Calculated properties

When the Ba-Mg-Au-In compound BaMgAu2In2 (P-3m1) is calculated with DFT-LDA, the cell volume (6 atoms) is 146.5 Å³.